When Ca2PtO4 [Pbam] is calculated with DFT (r2SCAN), the bulk modulus is 132 GPa.
We ran r2SCAN with HSE06 band edges on C_N in Ga2AlN3 (gallium aluminum nitride) [Imm2] (4d site at (0, 0.16, 0.76)) and found that its transition level above valence band (+1/0) is 0.60 eV, its transition level below conduction band (+1/0) is 3.17 eV, its transition level above valence band (0/-1) is 1.42 eV and its transition level below conduction band (0/-1) is 2.35 eV.
We ran DFT (r2SCAN) on cesium tungstate [Pnma] and found that its elastic constant (C11) is 43.4 GPa, its elastic constant (C12) is 12.8 GPa, its elastic constant (C13) is 14.6 GPa, its elastic constant (C22) is 29.2 GPa, its elastic constant (C23) is 16.4 GPa and its elastic constant (C33) is 35.0 GPa.
When O vacancy in TiSnO3 [P21/m] (site 2e at 0.81 0.25 0.33) is calculated with r2SCAN+rVV10 with HSE06 band edges, the zero phonon line (electron capture at charge +2) is 1.67 eV, the relaxation energy (electron capture at charge +2) is 0.66 eV, the mean phonon energy (electron capture at charge +2) is 62 meV, the lower bound on the Huang Rhys factor (electron capture at charge +2) is 10.8, the classical barrier to nonradiative capture (electron capture at charge +2) is 0.38 eV and the emission peak if radiative (electron capture at charge +2) is 1.00 eV.